## monoclinic Al$_{3}$AsInN$_{3}$ in #6
r²SCAN results
unit-cell volume: 112.5 Å³
number of atoms in the cell: 8

## Ca2MnZnO2SeS in P3m1
r²SCAN results
unit-cell volume: 295.6 Å³
number of atoms in the cell: 16
volume per atom: 18.47 Å³